Computed values

Compound & Symmetry & Case & Theory & Remark & Result \\
\hline
ordered Mg$_{0.125}$Zn$_{0.875}$O & Cm & missing Zn atom, 2a position with (x, y, z) = (0.09, 0, 0.67) & r2SCAN with HSE06 band edges & - & emission width at 300 K (electron capture at charge -1) 0.46 eV \\
AgZnCr$_{4}$S$_{8}$ & F$\bar{4}$3m & - & DFT (r2SCAN) & - & bulk modulus 91 GPa \\
Zr3Mo2Co2Si2 & P4/nmm & - & DFT (r2SCAN) & - & formation energy -0.47 eV per atom \\
LaCuGaAl2 & Imm2 & - & DFT-LDA & - & density of states within about 0.2 eV of the Fermi level 0.288 states/eV per atom \\
P63/mmc Cr2AlC(0001) on Pca21 HfO2(210) & - & - & r2SCAN+rVV10 with HSE06 band edges & this method failed a lab check: a barrier's change between two metals on one substrate & electron barrier 1.70 eV; hole barrier 4.34 eV \\
YAsSe & I4/mmm & - & DFT (r2SCAN) & - & formation energy -1.62 eV per atom \\
Al$_{0.8}$Ti$_{0.2}$O$_{1.6}$/4H-SiC interface & - & - & r2SCAN with hybrid band edges & a learned potential made the glass & hole barrier 2.744 eV \\
AuZnSb & F$\bar{4}$3m & - & DFT (r2SCAN) & - & shear modulus 12.7 GPa; Young's modulus 36.3 GPa; Poisson ratio 0.43; density 9.80 g/cm³; hydrostatic bulk modulus 88.3 GPa; universal anisotropy index 0.79 \\
CrPt$_{9}$In$_{2}$ & P4/mmm & - & DFT (r2SCAN) & - & quadrupole coupling size (In) 15.1 MHz; highest NQR line (In) 2.51 MHz \\
Ba2FeSbSe5 & Pnma & - & r2SCAN+rVV10 & - & gap slope with pressure -94.0 meV/GPa; calculated gap slope with log volume 2.87 eV; calculated least direct gap slope with log volume 2.13 eV; log moment slope with log volume 0.15; hydrostatic bulk modulus 30.5 GPa \\
ordered Mo$_{0.25}$W$_{0.75}$C & Cm & - & DFT (PBEsol) & - & density 13.21 g/cm³; mean distance to the nearest neighbour 2.122 Å; lattice constant a 6.041 Å; lattice constant b 5.937 Å; lattice constant c 5.105 Å; β of the conventional cell 107.3 ° \\
Ti$_{2}$Co$_{3}$Al & Cmmm & - & DFT (PBEsol) & - & net magnetic moment 0.28 μB per atom \\
Zr$_{3}$MnPd$_{12}$ & P4/mmm & - & DFT (r2SCAN) & - & largest spin moment within a sphere 4.28 μB \\
Fe$_{6}$AlSi & P4/mmm & - & PET-OMat-S (machine-learned potential) & - & lowest optical phonon at the zone centre (negative if imaginary) 157.4 cm⁻¹ \\
KCeHg2Br8 & P-1 & - & r2SCAN+rVV10 & - & band centre from the valence band top (filled shells, Hg 5d) -7.41 eV; electrons per atom (filled shells, Br 4p) 5.5; band centre from the valence band top (filled shells, Br 4p) -3.07 eV \\
Ba2TiOF6 & Cc & - & r2SCAN shifted to the HSE06 gap & - & refractive index at long wavelengths 1.65; electronic permittivity 2.72; refractive index at 589 nm 1.67; birefringence at long wavelengths 0.141; birefringence at 589 nm 0.157; Abbe number 48 \\
ZnH$_{2}$C$_{4}$O$_{4}$ & C2/c & n-type carriers & r2SCAN + spin-orbit coupling & - & highest power factor over relaxation time (300 K) 9.2 ×10¹⁰ W/(m K² s); highest power factor over relaxation time (600 K) 14 ×10¹⁰ W/(m K² s); highest power factor over relaxation time (900 K) 15 ×10¹⁰ W/(m K² s) \\
BaCu$_{2}$Si(10$\bar{1}$4) slab & R$\bar{3}$m & Cu termination above BaSi & DFT (r2SCAN) & - & surface energy 0.87 J/m² \\
Fe7Ni & Im-3m & - & DFT (r2SCAN) & - & formation energy -0.04 eV per atom \\
ordered Mg$_{0.25}$Cd$_{0.25}$Zn$_{0.5}$Se & I$\bar{4}$2m & - & AM05 & - & calculated smallest direct gap 1.312 eV \\
Co2O3 & R-3c & - & r2SCAN+U shifted to the HSE06 gap & - & refractive index at long wavelengths 2.65; electronic permittivity 7.01; refractive index at 589 nm 2.81; birefringence at long wavelengths 0.070; birefringence at 589 nm 0.091; Abbe number 13 \\
C$_{22}$H$_{30}$Cl$_{4}$N$_{8}$Pd & P$\bar{1}$ & - & r2SCAN+rVV10 shifted to the HSE06 gap & - & onset of direct absorption at 1 per μm 4.68 eV; calculated onset above band gap 1.02 eV; onset of direct absorption at 10 per μm 4.71 eV; direct absorption at 589 nm 0.00 per μm; efficiency of an ideal solar cell 0.5 μm thick by direct absorption 0.0 % \\
MgAl$_{2}$B$_{28}$ & Cm & - & DFT (r2SCAN) & - & volume 7.8 Å³ per atom \\
ordered CuIn$_{0.5}$Ga$_{0.5}$S$_{2}$ & I$\bar{4}$ & N-for-S substitution, defect formation energy minimized over growth conditions & r2SCAN with HSE06 band edges & - & formation energy with Fermi level at valence band top (charge 0) 2.23 eV; formation energy with Fermi level at valence band top (charge -1) 3.00 eV \\
K$_{2}$SnSeS & P2$_{1}$/m & - & r2SCAN+rVV10 & - & mean electron effective mass 0.47 electron masses \\
C$_{22}$H$_{28}$K$_{2}$O$_{14}$ & P$\bar{1}$ & - & r2SCAN+rVV10 & - & bulk over shear modulus 2.48; longitudinal sound speed 4.60 km/s; transverse sound speed 2.35 km/s; mean sound speed 2.64 km/s; Debye temperature 372 K; minimum lattice thermal conductivity 1.2 W/(m K) \\
Ca4Pt2In5 & P2/m & - & DFT (r2SCAN) & - & colour CIELAB (L*) 81; colour CIELAB (a*) 1; colour CIELAB (b*) 2; colour CIELAB (C*) 2 \\
HfFe6Ga6 & Immm & - & DFT (r2SCAN) & - & formation energy -0.25 eV per atom \\
ordered Cs$_{0.5}$Rb$_{0.5}$HgCl$_{3}$ & C2/c & - & r2SCAN+rVV10 & - & energy above hull 81 meV/atom; cohesive energy 2.50 eV/atom; density 3.64 g/cm³; formation energy with spin-orbit coupling -1.404 eV/atom \\
ordered W$_{0.5}$Mo$_{0.5}$ & Fd$\bar{3}$m & Mn as a dilute alloying solute & DFT (r2SCAN) & it replaces Mo; with a chemical potential of 0.0 eV for the replaced atom & heat of solution from its element 0.41 eV \\
AuSbO$_{4}$ & I$\bar{4}$ & - & DFT-LDA & - & calculated band gap 1.30 eV \\
PbTaS$_{2}$ & P6$_{3}$/mmc & - & DFT (r2SCAN) & - & field gradient Vzz (Pb) 44.4 ×10²¹ V/m²; field gradient's asymmetry (Pb) 0.00; field gradient Vzz (Ta) -9.86 ×10²¹ V/m²; field gradient's asymmetry (Ta) 0.00; quadrupole coupling size (Ta) 756 MHz; highest NQR line (Ta) 162 MHz \\